Calculated properties

We ran HSE06 on Sr2Bi2O7 [Imma, orthorhombic] and found that its calculated Eg^dir is 1.749 eV.
When NaErS2 [R-3m, rhombohedral] is calculated with r2SCAN, the rms atomic displacement of sodium per Cartesian direction at 298 K is 0.128 angstrom, the rms atomic displacement of erbium per Cartesian direction at 298 K is 0.083 angstrom and the rms atomic displacement of sulfur per Cartesian direction at 298 K is 0.087 angstrom.